[r²SCAN] Sc7BCl12 (R3), (11-20) facet, outermost layer Cl, subsurface Cl and Cl, from the bulk band edges: surface electron affinity = 3.86 eV
[HSE06] BeZnSeTe (Pmm2), (010) in-plane biaxial strain of -3%: theoretical bandgap = 1.92 eV
[HSE06] CoPd3 (P4/mmm), (001) plane strained biaxially by +2%, remaining dimensions unchanged (remark: doubtful): energy relative to the unstrained structure = 9.667 meV/atom
[r²SCAN] fluorite-type cobalt disilicide: lowest zone-center optical phonon frequency (negative if imaginary) = 339.6 1/cm
[r²SCAN] SrRh2SnSb (P4/nmm): DOS at the Fermi level = 0.72 per eV per atom
[r²SCAN] HfZnPN (R-3m): magnitude of CQ(N) = 0.646 MHz, highest zero-field quadrupole resonance frequency of the N nuclei = 0.484 MHz
[r2SCAN+U+rVV10] CsZn2MnI8 (R-3): mean Bader effective charge QB of Cs = 0.84 e, mean Bader effective charge QB of Zn = 0.80 e, mean Bader effective charge QB of Mn = 1.22 e, mean Bader effective charge QB of I = -0.46 e
[r2SCAN + SOC] Bi2In2Se5 (P-3m1) (remark: The undoped crystal's own electrons and holes change the coefficient by 10 μV/K or more up to 10²⁰ per cm³ at 300 K, up to 10²¹ at 600 K and up to 10²¹ at 900 K, and the second set's often at heavier doping and lower temperature too. Those values, of which some even have their sign reversed, hang on the overlap, and on giving electrons and holes the same relaxation time. r2SCAN can close a real gap. HSE06 gives these bands no gap): undoped electrical conductivity over relaxation time along the a axis at room temperature = 64 ×10¹⁸ per Ω m s, undoped electrical conductivity over relaxation time along the a axis at 600 K = 69 ×10¹⁸ per Ω m s, undoped electrical conductivity over relaxation time along the a axis at 900 K = 76 ×10¹⁸ per Ω m s, intrinsic electrical conductivity in the c direction divided by the relaxation time at room temperature = 20 ×10¹⁸ per Ω m s, intrinsic electrical conductivity in the c direction divided by the relaxation time at 600 K = 28 ×10¹⁸ per Ω m s, intrinsic electrical conductivity in the c direction divided by the relaxation time at 900 K = 36 ×10¹⁸ per Ω m s
[r²SCAN] Pt2Ga3 (P-3m1): interband part of Im ε(ω) at a photon energy of 3 eV = 16, interband part of Im ε(ω) at a photon energy of 5 eV = 7.6
[r²SCAN] Cu2PbTe3 (Imm2), fixed Cu2SnTe3 cell: lowest zone-center optical phonon frequency (negative if imaginary) = 34.73 1/cm
[HSE06 + SOC] Hg(OH)F (mercury(II) hydroxide fluoride) (P212121), mobile holes (h⁺): thermopower at 900 K for a doping level of 1e+18 cm⁻³ = 792 μV/K, thermopower at 900 K for a doping level of 1e+19 cm⁻³ = 593 μV/K, thermopower at 900 K for a doping level of 1e+20 cm⁻³ = 396 μV/K, thermopower at 900 K for a doping level of 1e+21 cm⁻³ = 202 μV/K
[r²SCAN] ZrTiCSb (P-3m1): density of states at the Fermi level with spin-orbit coupling = 0.66 per eV per atom
[PBEsol+DMFT] 6H-perovskite Ba3LaRu2O9, nitrogen atom occupying an oxygen lattice site (6-fold site), site fraction 1/18: largest screened d-shell local moment in the paramagnetic phase = 1.995 Bohr magnetons, maximum equal-time d-shell moment = 2.417 Bohr magnetons
[r²SCAN] Ti2MnCu (P4/mmm): stiffness matrix element C11 = 276 GPa, stiffness matrix element C12 = 115 GPa, stiffness matrix element C13 = 126 GPa, stiffness matrix element C33 = 213 GPa, stiffness matrix element C44 = 52.6 GPa, stiffness matrix element C66 = 56.7 GPa
[PBEsol] Al6P3As2Sb (Pmm2): incompressibility = 75 GPa
[LDA] MgSn3C4N8 (R-3m): hole eff. mass (directional harmonic avg.) = 0.476 m_e